barium mercury cadmium bromide (BaHgCdBr6) (P312, #149) by r2SCAN+rVV10 -> hole effective mass in the ab plane 3.1 m0, c-axis hole effective mass 4.7 m0
C20H25NO4 (P1, #1) by r2SCAN meta-GGA -> electronic band gap at the r2SCAN level without SOC 3.09 eV
ErWO4Br (P-1, #2) by r2SCAN meta-GGA (remark: 4f levels left out) -> energy above the ground-state hull 0.0 meV atom⁻¹, calculated density 6.70 g/cm^3, ΔEf with SOC -2.740 eV/atom
lanthanum cobalt iridium oxide (La2CoIrO6) (P21/c, #14) by r2SCAN+U -> effective density of states for holes at room temperature 7.8e+20 per cm³, valence-band separation Ev1 − Ev2 within the VBM spin channel 0.00 eV, magnitude of the VBM offset between spin channels 0.02 eV
lithium platinum hydride (Li2PtH2) (Immm, #71) by r2SCAN+SOC (remark: The undoped crystal's own electrons and holes change the coefficient by 10 μV/K or more up to 10²¹ per cm³ at 300 K, up to 10²¹ at 600 K and up to 10²¹ at 900 K, and the second set's often at heavier doping and lower temperature too. Those values hang on the overlap, and on giving electrons and holes the same relaxation time. r2SCAN can close a real gap. HSE06 gives these bands no gap) -> intrinsic σ/τ at room temperature 350 ×10¹⁸ per Ω m s, intrinsic σ/τ at 600 K 340 ×10¹⁸ per Ω m s, intrinsic σ/τ at 900 K 340 ×10¹⁸ per Ω m s
lithium beryllium oxide (Li4BeO3) (Cc, #9) by r2SCAN meta-GGA -> splitting of the top two valence bands 0.00 eV
Sr-Ag-Zn compound Sr2AgZn3 (Imm2, #44) by r2SCAN meta-GGA -> width of the hyperbolic region 0.00 eV, absorptive part ε2 of the interband dielectric function averaged from 800 to 2500 nm 26
Ti2N/diamond(111) interface by r2SCAN meta-GGA -> interfacial energy σ 3.25 J/m^2
amorphous As6Ge16S68Sb10 by r2SCAN with HSE06's shift (remark: a learned potential made the glass) -> refractive index n at λ = 1550 nm 2.227
magnesium cadmium bromide (MgCdBr4) (C2/m, #12) by HSE06 hybrid DFT -> theoretical min. direct gap 4.48 eV, theoretical Eg (with SOC) 4.26 eV
MnSb4SeS6 (C2/m, #12) by r2SCAN+rVV10 -> C44 9.2 GPa, C55 12.6 GPa, C66 44.0 GPa, C15 -2.1 GPa, C25 0.0 GPa, C35 -1.2 GPa
amorphous SiMgTiYOxNy (Si:Mg:Ti:Y = 50:31:10:9, O:N = 68:32) by a learned potential -> mass density (ρ) 3.109 g/cm^3, number density 80.601 atoms/nm³, average cation coordination 4.574